stannite-type copper zinc tin sulphide, H$_{\mathrm{i}}$ defect, under the most favorable growth conditions for the defect | r²SCAN with HSE06 band edges (remark: further charges may be stable) | formation energy with Fermi level at valence band top (charge +1) 0.94 eV | formation energy with Fermi level at valence band top (charge -1) 3.06 eV
K$_{3}$NaO(NO$_{2}$)$_{2}$ [Immm, orthorhombic] | r²SCAN | energy above hull 55 meV/atom | cohesive energy 3.53 eV/atom | density 2.10 g/cm³
elpasolite Rb$_{2}$KHoF$_{6}$ [Fm$\bar{3}$m, cubic], p-type carriers | r²SCAN with spin–orbit coupling (remark: The holes are so heavy that they may hop rather than move in bands, which the calculation assumes) | highest power factor over relaxation time (300 K) 28 ×10¹⁰ W/(m K² s) | highest power factor over relaxation time (600 K) 26 ×10¹⁰ W/(m K² s) | highest power factor over relaxation time (900 K) 22 ×10¹⁰ W/(m K² s)
CaMn2O4 [Pbcm] | r²SCAN+U | computed band gap 2.26 eV
Al$_{2}$VF$_{9}$ [P$\bar{3}$m1, trigonal] | r²SCAN+U | net magnetic moment 0.17 μB per atom
CsMnAs [P4/nmm] | r²SCAN+rVV10 | computed least direct gap 1.02 eV
BaAs$_{2}$P [C2/m, monoclinic], p-type carriers | r²SCAN with spin–orbit coupling (remark: The undoped crystal's own electrons and holes change the coefficient by 10 μV/K or more up to 10¹⁸ per cm³ at 600 K and up to 10¹⁹ at 900 K, and the second set's often at heavier doping and lower temperature too. Those values, of which some even have their sign reversed, hang on the gap, and on giving electrons and holes the same relaxation time. r2SCAN usually makes a gap too narrow. HSE06 gives these bands a gap of 0.91 eV) | highest power factor over relaxation time (with a coefficient of at least 100 microvolt per K, 300 K) 5.8 ×10¹⁰ W/(m K² s)
MgCr$_{4}$S$_{8}$ [F$\bar{4}$3m, cubic] | r²SCAN | magnetisation 0.48 T | spin polarisation at Fermi level 100 %
NaCaBe$_{2}$(BO$_{3}$)$_{2}$F [Cc, monoclinic] | r²SCAN | largest shear thickness coupling k2 3.0 % | largest clamped film e31f 0.54 C/m² | largest harvesting figure 4.0 GPa
Hf$_{8}$Rh$_{3}$Ag [P4/mmm, tetragonal] | r²SCAN | electrons outside the atoms per formula unit 0.47
CsKCaF$_{4}$ [I4mm, tetragonal] | r²SCAN | volume 19.9 Å³ per atom
Hf$_{3}$TaAl$_{2}$C$_{2}$ [P3m1, trigonal] | GGA-PBEsol | volume 15.7 Å³ per atom
Mg5Pt [P-62m] | r²SCAN | unscreened plasma energy of free electrons 6.47 eV | least unscreened plasma energy over polarisations 6.33 eV | lowest plasmon 11.57 eV | plasmonic quality −ε1/ε2 at 633 nm 0.37 | sunlight absorbed by an opaque piece 27 % | daylight through a 10 nm film 18 %
YMoB$_{4}$ [Pbam, orthorhombic], temperature: 300 | HSE | lattice thermal conductivity in its best direction at 300 K by the Boltzmann equation in HSE06 54.51 W/(m K) | mean lattice thermal conductivity with one isotope of each element at 300 K by the Boltzmann equation in HSE06 53.55 W/(m K) | share of the heat-carrying phonons' scattering that is by four-phonon collisions at 300 K by the Boltzmann equation in HSE06 1.5 % | free path beyond which half of the heat is carried at 300 K by the Boltzmann equation in HSE06 227.3 nm | lattice thermal conductivity along a at 300 K by the Boltzmann equation in HSE06 48.83 W/(m K) | lattice thermal conductivity along b at 300 K by the Boltzmann equation in HSE06 44.71 W/(m K)
zinc succinate (ZnH$_{4}$C$_{4}$O$_{4}$) [C2/c, monoclinic] | r²SCAN+rVV10 | shear modulus 12 GPa | Young's modulus 32 GPa
ditungsten carbide (111)–potassium(110) interface | r²SCAN+rVV10 | work of separation 1.25 J/m² | work of adhesion (at most twice the metal's surface energy) 0.265 J/m² | contact angle 0 degrees | spacing 1.92 Å
chalcopyrite copper gallium ditelluride, p-type carriers | r²SCAN with spin–orbit coupling (remark: The undoped crystal's own electrons and holes change the coefficient by 10 μV/K or more up to 10¹⁹ per cm³ at 900 K, and the second set's often at heavier doping and lower temperature too. Those values hang on the gap, and on giving electrons and holes the same relaxation time. r2SCAN usually makes a gap too narrow. HSE06 gives these bands a gap of 1.18 eV) | highest power factor over relaxation time (with a coefficient of at least 100 microvolt per K, 600 K) 16 ×10¹⁰ W/(m K² s) | highest power factor over relaxation time (with a coefficient of at least 100 microvolt per K, 900 K) 38 ×10¹⁰ W/(m K² s)
Ba3Zn4Al2 [C2/m] | r²SCAN (remark: metallic, and in good metals electrons carry most of the heat) | bulk over shear modulus 2.06 | longitudinal sound speed 3.45 km/s | transverse sound speed 1.87 km/s | mean sound speed 2.09 km/s | Debye temperature 205 K | minimum lattice thermal conductivity 0.43 W/(m K)
ScNb$_{2}$Pd$_{9}$ [I4/mmm, tetragonal] | r²SCAN | absorption of a small sphere in water (400 to 700 nm) 7.5 μm²/μm³ | absorption of a small sphere in water (700 to 1350 nm) 3.4 μm²/μm³
InCl3 [C2/m], at 300 K | r²SCAN+rVV10 | lattice thermal conductivity (a) 3.2 W/(m K) | lattice thermal conductivity (b) 3.0 W/(m K) | lattice thermal conductivity (c) 1.1 W/(m K)
CrWO$_{3}$ [P2$_{1}$/c, monoclinic] | r²SCAN+U | gap slope with pressure 17.9 meV/GPa | computed gap slope with log volume -3.06 eV | computed least direct gap slope with log volume -3.17 eV | log moment slope with log volume 0.52 | hydrostatic bulk modulus 171 GPa
MoSeTe/WTeSe van der Waals heterostructure | r²SCAN+rVV10 with HSE06 band edges (remark: this method failed a lab check: barrier for holes) | hole barrier from the lower sheet into the upper -0.349 eV
Ag$_{5}$Pt [Pmmm, orthorhombic] | GGA-PBEsol | elastic Debye temperature 240.8 K
lanthanum yttriate (LaYO$_{3}$) [Imma, orthorhombic], (100)-plane biaxial strain: +1% | HSE | computed smallest direct gap 5.124 eV | hole mass (harmonic mean over directions) 1.109 m_e | energy relative to the unstrained cell 2.450 meV/atom | mean in-plane stress, positive in tension 2.724 GPa